First-principles data

When zincospiroffite (Zn<sub>2</sub>Te<sub>3</sub>O<sub>8</sub>) is calculated with HSE06, the ε<sub>s</sub> is 15.7. As measured, it has a static permittivity of 16.2 (ceramic, at 4.9 GHz).